DFT results

| Compound | Symmetry | Method | Unit cell volume (5 atoms) [Å³] | Volume per atom [Å³] |
|---|---|---|---|---|
| CCuIrLa$_{2}$ | P4/mmm | N12 | 105.9 | 21.19 |